Computed values

When LaCu2Sn2 [C2/m, monoclinic] is calculated with DFT-r2SCAN, the reflectivity (450 nm) is 50 %, the reflectivity (550 nm) is 53 %, the reflectivity (633 nm) is 53 % and the reflectivity (650 nm) is 52 %.